Calculated properties

Calculations on In8IrCu3 (space group Pm-3m) with hybrid DFT (HSE06) yield a theoretical band gap of 0.0 eV.
Calculations on HfEr2Cs2Te6 (space group C2/m) with hybrid DFT (HSE06) (remark: 4f levels left out) yield a theoretical band gap of 1.4 eV.